| Compound | Symmetry | Functional | Remark | Result |
|---|---|---|---|---|
| MnRh2 | #12 | WC | not the ground state | net moment per formula unit 2.89 μB |
| Y3Be2B4 | #164 | r2SCAN+rVV10 | the magnetic order is undecided | net magnetic moment 0.48 μB/formula unit |
| Sc2Au2SnSi | #160 | DFT-r2SCAN | - | magnetic moment per formula unit 0.00 μB |
| VPS3 | R-3 | r2SCAN+rVV10 | - | total spin moment 0.00 μB per formula unit |